{"formula": "AlMg₂NaS₄", "sg": "I4̄2m, tetragonal", "case": "-1.2% (100) biaxial strain", "xc": "r2SCAN+D3(BJ)", "lowest optical phonon at the zone centre (negative if imaginary) [cm⁻¹]": 114.3, "mean electronic relative permittivity": 3.779, "long-wavelength refractive index (mean over directions)": 1.944}
{"formula": "MoNb2N3", "sg": "Cm", "xc": "PET-OMAD-S (machine-learned potential)", "lowest optical phonon at the zone centre (negative if imaginary) [cm⁻¹]": 211.6}
{"formula": "Mo2W5", "sg": "R-3m", "xc": "EAM (force field)", "lowest optical phonon at the zone centre (negative if imaginary) [cm⁻¹]": 139.6}
{"formula": "CsZnSb", "sg": "P63/mmc", "xc": "PET-MAD-S 1.6 (machine-learned potential)", "lowest optical phonon at the zone centre (negative if imaginary) [cm⁻¹]": 37.11, "mean lattice thermal conductivity at 300 K [W/(m K)]": 2.834, "lattice thermal conductivity across the c axis at 300 K [W/(m K)]": 3.565, "lattice thermal conductivity along the c axis at 300 K [W/(m K)]": 1.371, "mean lattice thermal conductivity at 300 K with a single isotope of each element [W/(m K)]": 2.883}
{"formula": "VCsBr₆", "sg": "C2/m, monoclinic", "xc": "PET-OMat-S (machine-learned potential)", "lowest optical phonon at the zone centre (negative if imaginary) [cm⁻¹]": 27.07}
{"formula": "TlSrRbCl₆", "sg": "P312, trigonal", "case": "same cell size and shape as CsSrTlCl₆", "xc": "r2SCAN+D4", "lowest optical phonon at the zone centre (negative if imaginary) [cm⁻¹]": 27.29, "mean electronic relative permittivity": 2.500, "long-wavelength refractive index (mean over directions)": 1.581, "birefringence (extraordinary less ordinary index)": -0.087}
{"formula": "Li₂H₆PtO₆", "sg": "P3̄, trigonal", "xc": "rVV10", "lowest optical phonon at the zone centre (negative if imaginary) [cm⁻¹]": 165.2}
{"formula": "Rh₅W₃", "sg": "Amm2, orthorhombic", "xc": "GGA-PBEsol", "lowest optical phonon at the zone centre (negative if imaginary) [cm⁻¹]": 101.2}
{"formula": "MgTeO4", "sg": "I-4", "xc": "SevenNet-0 (machine-learned potential)", "lowest optical phonon at the zone centre (negative if imaginary) [cm⁻¹]": 91.69}
{"formula": "Ti₂LaKO₆", "sg": "C2/m, monoclinic", "case": "under uniaxial strain of -1% in the [010] direction", "xc": "GGA-PBEsol", "lowest optical phonon at the zone centre (negative if imaginary) [cm⁻¹]": 42.12, "mean electronic relative permittivity": 3.768, "long-wavelength refractive index (mean over directions)": 1.941}
{"formula": "La₃SO₃", "sg": "R3̄, rhombohedral", "xc": "SevenNet-l3i5 (machine-learned potential)", "lowest optical phonon at the zone centre (negative if imaginary) [cm⁻¹]": 83.62}
{"formula": "Sc₂LaH₃At₆", "sg": "Cm, monoclinic", "xc": "PET-MAD-S 1.6+D3(BJ) (machine-learned potential)", "lowest optical phonon at the zone centre (negative if imaginary) [cm⁻¹]": 47.13}
{"formula": "Ta₂ZrNbGe₂", "sg": "I4mm, tetragonal", "xc": "GGA-PBEsol", "lowest optical phonon at the zone centre (negative if imaginary) [cm⁻¹]": 104.3}
{"formula": "GaZnSr", "sg": "P6₃/mmc, hexagonal", "xc": "GGA-PBEsol", "lowest optical phonon at the zone centre (negative if imaginary) [cm⁻¹]": 63.35}
{"formula": "Cr₂WNb", "sg": "Fm3̄m, cubic", "case": "same cell size and shape as VWCr₂", "xc": "GGA-PBEsol", "lowest optical phonon at the zone centre (negative if imaginary) [cm⁻¹]": 238.0}
{"formula": "TiMg₆O₈", "sg": "Fm3̄m, cubic", "xc": "HSE", "lowest optical phonon at the zone centre (negative if imaginary) [cm⁻¹]": 191.9}
{"formula": "D019 SnTi₃", "sg": "P6₃/mmc, hexagonal", "xc": "CHGNet 0.3.0 (machine-learned potential)", "lowest optical phonon at the zone centre (negative if imaginary) [cm⁻¹]": 65.39}
{"formula": "Zn₃Cd₃S₅Se", "sg": "P3m1, trigonal", "xc": "PET-OMAD-S (machine-learned potential)", "lowest optical phonon at the zone centre (negative if imaginary) [cm⁻¹]": 27.64}
{"formula": "Ga₂ZnAuSr", "sg": "I4̄m2, tetragonal", "xc": "PET-OMAD-S (machine-learned potential)", "lowest optical phonon at the zone centre (negative if imaginary) [cm⁻¹]": 45.09}
{"formula": "Ru₆TiP₄", "sg": "P6̄m2, hexagonal", "xc": "GGA-PBEsol", "lowest optical phonon at the zone centre (negative if imaginary) [cm⁻¹]": 39.77}
{"formula": "GaRhRuZr", "sg": "F4̄3m, cubic", "xc": "HSEsol", "lowest optical phonon at the zone centre (negative if imaginary) [cm⁻¹]": 189.0}
{"formula": "Pt₂Ru₄WTa", "sg": "I4/mmm, tetragonal", "xc": "GGA-PBEsol", "lowest optical phonon at the zone centre (negative if imaginary) [cm⁻¹]": 54.13}
{"formula": "Ge₃Si₁₁", "sg": "R3m, rhombohedral", "case": "uniaxial [11̄00] strain of +2.4%, laterally clamped", "xc": "GGA-PBEsol", "lowest optical phonon at the zone centre (negative if imaginary) [cm⁻¹]": 51.89}
{"formula": "CdHg4Zn3Te8", "sg": "R3m", "xc": "GGA-PBEsol", "lowest optical phonon at the zone centre (negative if imaginary) [cm⁻¹]": 13.70, "mean lattice thermal conductivity at 300 K [W/(m K)]": 1.557, "lattice thermal conductivity across the c axis at 300 K [W/(m K)]": 1.673, "lattice thermal conductivity along the c axis at 300 K [W/(m K)]": 1.325, "mean lattice thermal conductivity at 300 K with a single isotope of each element [W/(m K)]": 1.570}
{"formula": "Ni₄PtZr", "sg": "F4̄3m, cubic", "xc": "r²SCAN", "lowest optical phonon at the zone centre (negative if imaginary) [cm⁻¹]": 126.3}
{"formula": "Nb₂Mg₃O₈", "sg": "C2/m, monoclinic", "case": "under uniaxial strain of -1.5% in the [001] direction", "xc": "GGA-PBEsol", "lowest optical phonon at the zone centre (negative if imaginary) [cm⁻¹]": 119.0}
{"formula": "NaRbSe", "sg": "P4/nmm, tetragonal", "xc": "PET-OMat-S (machine-learned potential)", "lowest optical phonon at the zone centre (negative if imaginary) [cm⁻¹]": 59.24}
{"formula": "Mg₅Hg₃S₅Se₃", "sg": "P3m1, trigonal", "xc": "GGA-PBEsol", "lowest optical phonon at the zone centre (negative if imaginary) [cm⁻¹]": 15.03}
{"formula": "B2AsSb", "sg": "R3m", "case": "-3% uniaxial strain along [1-100]", "xc": "r²SCAN", "lowest optical phonon at the zone centre (negative if imaginary) [cm⁻¹]": 115.2, "mean lattice thermal conductivity at 300 K [W/(m K)]": 317.9, "lattice thermal conductivity across the c axis at 300 K [W/(m K)]": 374.0, "lattice thermal conductivity along the c axis at 300 K [W/(m K)]": 205.6, "mean lattice thermal conductivity at 300 K with a single isotope of each element [W/(m K)]": 411.1}
{"formula": "SnAuPd₂", "sg": "Fm3̄m, cubic", "xc": "GGA-PBEsol", "lowest optical phonon at the zone centre (negative if imaginary) [cm⁻¹]": 118.7}
{"formula": "Pd5Sn", "sg": "R32", "xc": "HSE", "lowest optical phonon at the zone centre (negative if imaginary) [cm⁻¹]": 65.88}
{"formula": "AlCuPtNi", "sg": "Pmmm, orthorhombic", "xc": "HSE", "lowest optical phonon at the zone centre (negative if imaginary) [cm⁻¹]": 132.7}